[DFT (LDA)] Mg2CuGaTe4 (I-42m): unit cell volume (16 atoms) = 464.5 Å³
[SevenNet-l3i5 (machine-learned potential)] Bi2NiAlO6 (P4/mmm): unit cell volume (10 atoms) = 109.9 Å³
[DFT (r2SCAN)] cubic Be₄SO₃ (P4̄3m): unit cell volume = 68.69 Å³, number of atoms in the cell = 8, volume per atom = 8.586 Å³
[PET-OMat-S+D3(BJ) (machine-learned potential)] monoclinic HfTi₂VO₈ (Pm): conventional cell volume (Z = 1) = 131.3 Å³, volume per atom = 10.94 Å³
[DFT (r2SCAN)] tetragonal Sr₂CuPtO₆ (I4/m): unit cell volume (20 atoms) = 242.8 Å³, volume per atom = 12.14 Å³
[r²SCAN+rVV10] cubic SnSb₃ (Im3̄m): unit-cell volume = 229.7 Å³, number of formula units Z = 2
[DFT (r2SCAN)] Zr2WRu5B2 (P4/mbm): cell volume = 272.4 Å³, number of formula units Z = 2
[DFT (r2SCAN)] Cs2BaCu3F12 (C2/m): volume of the conventional unit cell (36 atoms) = 577.8 Å³
[DFT (r2SCAN)] orthorhombic VRuRhPt (Pmmm): unit cell volume = 55.20 Å³, number of formula units Z = 1
[SCAN+rVV10] trigonal Nb₂Fe (P3̄m1) (remark: doubtful: a missing or small moment may come from starting with too little spin, or none): unit cell volume = 90.53 Å³, number of atoms in the cell = 6
[DFT (r2SCAN)] tetragonal Ba₄Nd₂Cu₅TaO₁₄ (P4/mmm): volume of the unit cell (26 atoms) = 369.5 Å³
[DFT-PBEsol] Fe (Fm-3m): volume of the unit cell = 39.49 Å³, number of atoms in the cell = 4, volume per atom = 9.873 Å³
[DFT-PBE] gallium antimonide (GaSb): conventional cell volume (8 atoms) = 240.0 Å³
[DFT-PBEsol] tetragonal MnCoPd₂Ni₈ (I4mm): conventional cell volume = 271.9 Å³, number of formula units Z = 2
[r²SCAN+rVV10] Pr3Bi2Te (C2/c): unit-cell volume (Z = 4) = 815.5 Å³
[DFT (LDA)] In4Sb3As (P-43m): volume of the unit cell = 253.9 Å³, number of formula units Z = 1